{"compound": "Rh5PtAu2Zn4", "space_group": "I4/mmm, tetragonal", "method": "SOGGA", "unit cell volume (24 atoms) [Å³]": 332.5}
{"compound": "LaCuBi2", "space_group": "P4/nmm, tetragonal", "method": "PET-OMat-S (machine-learned potential)", "cell volume [Å³]": 215.7, "number of atoms in the cell": 8}
{"compound": "Ru2N", "space_group": "R-3m, rhombohedral", "method": "PW91", "volume of the conventional unit cell (hexagonal axes) [Å³]": 100.7, "number of atoms in the cell": 9}
{"compound": "CaBe2P2", "space_group": "P-3m1, trigonal", "method": "r²SCAN+rVV10", "unit-cell volume [Å³]": 79.70, "number of formula units Z": 1}
{"compound": "Pb4CdS3Se2", "space_group": "I4mm, tetragonal", "method": "LDA", "unit cell volume (Z = 2) [Å³]": 491.5}
{"compound": "KInF3", "space_group": "R-3, rhombohedral", "method": "PBEsol", "volume of the conventional unit cell (hexagonal axes, Z = 6) [Å³]": 552.5}
{"compound": "trirutile cobalt antimonate", "method": "r²SCAN+U", "unit cell volume (18 atoms) [Å³]": 203.6}
{"compound": "GeSn2S5Se", "space_group": "P3m1", "method": "r²SCAN+D3(BJ)", "cell volume V [Å³]": 202.2, "number of atoms in the cell": 9, "volume per atom [Å³]": 22.46}
{"compound": "GeScInSe4", "space_group": "I-4m2, tetragonal", "method": "PBEsol", "unit cell volume (Z = 2) [Å³]": 327.9}
{"compound": "Rh5In4Ga", "space_group": "P4/mmm, tetragonal", "method": "r²SCAN", "cell volume [Å³]": 158.6, "number of atoms in the cell": 10, "volume per atom [Å³]": 15.86}
{"compound": "FeV2S4", "space_group": "P1, triclinic", "method": "r²SCAN", "unit cell volume (28 atoms) [Å³]": 464.5, "volume per atom [Å³]": 16.59}
{"compound": "barium disilicide", "space_group": "P4332, cubic", "method": "r²SCAN", "unit cell volume [Å³]": 305.5, "number of formula units Z": 4, "volume per atom [Å³]": 25.46}